Calculated properties

## Cs2Th(NO3)6 in P21/c
DFT (r2SCAN) results
cell volume V: 807.8 Å³
number of atoms in the cell: 54
volume per atom: 14.96 Å³

## Ga6As5Sb in No. 156
DFT (r2SCAN) results
cell volume V: 284.9 Å³
number of atoms in the cell: 12
volume per atom: 23.74 Å³

## MgSnBi2 in R3m
DFT-PBEsol results
cell volume V (hexagonal axes, 12 atoms): 368.0 Å³

## ordered Cd0.8Hg0.2S in No. 156
Stillinger-Weber (force field) results
cell volume V (20 atoms): 497.9 Å³
volume per atom: 24.89 Å³

## InGa3Al4As8 in R3m
hybrid DFT (HSE06) results
cell volume V (hexagonal axes, 48 atoms): 1132 Å³
volume per atom: 23.59 Å³

## cesium cadmium phosphide CsCdP in No. 194
r2SCAN+rVV10 results
cell volume V: 191.5 Å³
number of formula units Z: 2

## Zr-Ag-Al compound ZrAgAl in No. 216
DFT (r2SCAN) results
cell volume V (12 atoms): 249.8 Å³

## defect stannite zinc thiogallate
DFT (r2SCAN) results
cell volume V: 291.1 Å³
number of formula units Z: 2
volume per atom: 20.79 Å³

## BeGa2Si2O8 in I41/acd
DFT (r2SCAN) results
cell volume V (Z = 8): 952.6 Å³

## B2 rhodium aluminide in No. 221
MACE-MPA-0 (machine-learned potential) results
cell volume V (2 atoms): 27.03 Å³

## strontium gold oxide SrAu2O4 in No. 88
DFT (r2SCAN) results
cell volume V: 393.1 Å³
number of formula units Z: 4

## ordered RbI0.8Cl0.2 in No. 71
r2SCAN+rVV10 results
cell volume V: 917.0 Å³
number of atoms in the cell: 20

## CsTlY2S4 in P2/m
HSEsol results
cell volume V (8 atoms): 214.2 Å³
volume per atom: 26.78 Å³

## C6H8AuN3 in No. 12
r2SCAN+rVV10 results
cell volume V: 721.4 Å³
number of formula units Z: 4

## Cr(OH)3 in No. 148
r2SCAN+U results
cell volume V (hexagonal axes): 623.3 Å³
number of atoms in the cell: 84

## CoAgCu2 in I4/mmm
EAM (force field) results
remark: not the ground state
cell volume V (Z = 2): 106.4 Å³
volume per atom: 13.30 Å³

## V5In in Cmmm
SG4 results
cell volume V: 170.9 Å³
number of atoms in the cell: 12
volume per atom: 14.24 Å³

## Cd2SSe in No. 123
PET-OMAD-S (machine-learned potential) results
cell volume V: 84.33 Å³
number of formula units Z: 1

## wurtzite GaAs in P63mc
PBE+D3 results
cell volume V (4 atoms): 92.90 Å³

## Ta4NbC5 in C2/m
PET-OMat-S (machine-learned potential) results
cell volume V: 225.4 Å³
number of formula units Z: 2

## calcium iron lead oxide Ca3Fe2PbO9 in No. 164
hybrid DFT (HSE06) results
cell volume V: 189.4 Å³
number of atoms in the cell: 15
volume per atom: 12.63 Å³

## copper iridium sulfide CuIrS2 in No. 166
DFT-PBEsol results
cell volume V (hexagonal axes): 216.7 Å³
number of formula units Z: 3

## potassium copper chloride KCuCl2 in No. 122
MS1 results
cell volume V (Z = 4): 397.0 Å³
volume per atom: 24.81 Å³

## calcium pyrovanadate in No. 2
SevenNet-l3i5 (machine-learned potential) results
cell volume V (22 atoms): 304.3 Å³